We ran PET-OMAD-S (machine-learned potential) on ordered MgSn0.25Ge0.25Si0.5N2 (P1) and found that its volume of the unit cell (16 atoms) is 187.6 Å³.

When Y4GaGeN (Cmcm) is calculated with r2SCAN, the unit cell volume (28 atoms) is 647.6 Å³.